Calculated properties

According to r2SCAN with HSE06 band edges, the point defect Be_Al in berlinite (AlPO₄) (remark: further charges may be stable) has a transition level above valence band (0/-1) of 2.59 eV and a transition level below conduction band (0/-1) of 5.12 eV. At the HSE06 level, the point defect Si_O in a-Hf₂Si₂N₂O₅ (mean value for the sites sampled) (remark: this method failed its lab check in oxides; a learned potential made the glass; often metastable) shows a transition level above valence band (+1/-1) of 2.92 eV and a transition level below conduction band (+1/-1) of 1.46 eV. According to r2SCAN+rVV10 with HSE06 band edges, Al on Sb's site in Sb2Te3 [C2/m] (site 4i at 0.24 0 0.68) (remark: further charges may be stable) has a transition level above valence band (0/-2) of 0.15 eV and a transition level below conduction band (0/-2) of 0.37 eV. According to HSE06, Nb on Hf's site in Ca2HfZrO6 [P21/c] has a transition level above valence band (+1/0) of 4.31 eV, a transition level below conduction band (+1/0) of 1.55 eV, a transition level above valence band (0/-1) of 4.85 eV, a transition level below conduction band (0/-1) of 1.01 eV, a transition level above valence band (-1/-2) of 5.59 eV and a transition level below conduction band (-1/-2) of 0.26 eV. At the HSE06 level, the point defect v_Ta in lithiowodginite (LiTa₃O₈) (Wyck. 8f, x/a = 0.24, y/b = 0.09, z/c = 0.75) shows a transition level above valence band (+3/+2) of 0.96 eV, a transition level below conduction band (+3/+2) of 4.02 eV, a transition level above valence band (0/-1) of 2.11 eV, a transition level below conduction band (0/-1) of 2.87 eV, a transition level above valence band (-1/-2) of 2.32 eV and a transition level below conduction band (-1/-2) of 2.66 eV. At the DD-RSH-CAM level, the point defect Sn_Ga in tetragonal As4 Ga2 Si1 Zn1 [I4̄2m] shows a transition level above valence band (+1/0) of 1.79 eV and a transition level below conduction band (+1/0) of 0.00 eV. According to r2SCAN+rVV10 with HSE06 band edges, Te on Zn's site in Zn2TeSe [R3m] (site 3a at 0 0 0) has a transition level above valence band (-1/-2) of 1.14 eV and a transition level below conduction band (-1/-2) of 0.41 eV. At the DD-RSH-CAM level, the point defect Cl_O in monoclinic B1 Bi1 O3 [P2₁/c] (Wyck. 4e, frac. coords [0.17, 0.62, 0.47]) shows a transition level above valence band (+1/0) of 4.20 eV and a transition level below conduction band (+1/0) of 1.18 eV. At the PBE0 level, Al on Zr's site next to F on O's site in monoclinic ZrO2 [P21/c] shows a transition level above valence band (+1/0) of 0.83 eV. According to HSE06, the point defect F_Se in tetragonal In2 Se2 Te1 [I4₁md] has a transition level above valence band (+1/-1) of 1.40 eV and a transition level below conduction band (+1/-1) of 0.80 eV. At the r2SCAN+rVV10 with HSE06 band edges level, the point defect P_In in orthorhombic strontium indium phosphide Sr₃In₂P₄ [Pnnm] (remark: further charges may be stable) shows a transition level above valence band (+2/0) of 0.64 eV, a transition level below conduction band (+2/0) of 0.69 eV, a transition level above valence band (0/-2) of 1.15 eV and a transition level below conduction band (0/-2) of 0.18 eV. At the PBE0 level, C on O's site next to a vacancy of O in monoclinic HfO2 [P21/c] shows a transition level above valence band (+4/0) of 2.87 eV, a transition level above valence band (0/-1) of 4.92 eV and a transition level above valence band (-1/-2) of 5.22 eV. At the HSE06 level, the point defect Hᵢ in tetragonal Ag1 Ga1 Ge1 S4 [I4̄] shows a transition level above valence band (+1/-1) of 1.97 eV and a transition level below conduction band (+1/-1) of 1.10 eV. At the r2SCAN with HSE06 band edges level, the point defect Hᵢ in monoclinic strontium indium tantalum oxide Sr₂InTaO₆ [C2/m] (remark: further charges may be stable) shows a transition level above valence band (+1/-1) of 4.17 eV and a transition level below conduction band (+1/-1) of 1.55 eV. At the HSE06 level, the point defect N_Se in tetragonal Hf2 O5 Se2 Y2 [I4/mmm] (remark: further charges may be stable) shows a transition level above valence band (0/-1) of 0.62 eV and a transition level below conduction band (0/-1) of 2.48 eV. At the HSE06 level, P on In's site in InAlP2 [P-4m2] shows a transition level above valence band (+2/+1) of 1.08 eV, a transition level below conduction band (+2/+1) of 1.19 eV, a transition level above valence band (+1/0) of 1.35 eV, a transition level below conduction band (+1/0) of 0.92 eV, a transition level above valence band (0/-1) of 1.79 eV and a transition level below conduction band (0/-1) of 0.48 eV. At the HSE06 level, Al on Mg's site in MgSeO4 [Pnma] shows a transition level above valence band (+1/-1) of 4.03 eV, a transition level below conduction band (+1/-1) of 1.60 eV, a transition level above valence band (-1/-2) of 4.99 eV, a transition level below conduction band (-1/-2) of 0.64 eV, a transition level above valence band (-2/-3) of 5.16 eV and a transition level below conduction band (-2/-3) of 0.47 eV. According to HSE06, the point defect Srᵢ in Ruddlesden-Popper Sr₂SnO₄ [I4/mmm] (remark: further charges may be stable) has a transition level above valence band (+2/+1) of 4.46 eV, a transition level below conduction band (+2/+1) of 0.05 eV, a transition level above valence band (+1/0) of 4.50 eV and a transition level below conduction band (+1/0) of 0.01 eV. According to r2SCAN with HSE06 band edges, the point defect Al_Zr in monoclinic francium zirconium tungsten oxide Fr₂ZrW₃O₁₂ [C2] (remark: further charges may be stable) has a transition level above valence band (+2/-1) of 1.36 eV and a transition level below conduction band (+2/-1) of 3.03 eV. At the DD-RSH-CAM level, the point defect Li_Zn in tetragonal Al2 Ge1 N4 Zn1 [I4̄2m] (remark: further charges may be stable) shows a transition level above valence band (0/-1) of 1.41 eV and a transition level below conduction band (0/-1) of 3.47 eV. According to DD-RSH-CAM, the point defect Li_Zn in 4H-ZnS (2b position, fractional coordinates 1/3, 2/3, 0.25) (remark: further charges may be stable) has a transition level above valence band (+1/-1) of 0.56 eV and a transition level below conduction band (+1/-1) of 3.57 eV. At the HSE06 level, the point defect Srᵢ in K2NiF4-type Sr₂TiO₄ (remark: further charges may be stable) shows a transition level above valence band (+2/+1) of 3.50 eV, a transition level below conduction band (+2/+1) of 0.01 eV, a transition level above valence band (+1/0) of 3.52 eV and a transition level below conduction band (+1/0) of 0.00 eV. According to HSE06, a vanadium substitutional on Ga in orthorhombic barium neodymium gallium oxide BaNdGaO₄ [P2₁2₁2₁] (remark: 4f levels left out) has a transition level above valence band (-2/-3) of 4.65 eV and a transition level below conduction band (-2/-3) of 0.83 eV. At the r²SCAN level, the point defect v_Hf in hafnon (HfSiO₄) (remark: the host may rearrange around v_Hf(+2); the host may rearrange around v_Hf(+1)) shows a transition level above valence band (+2/+1) of -0.03 eV.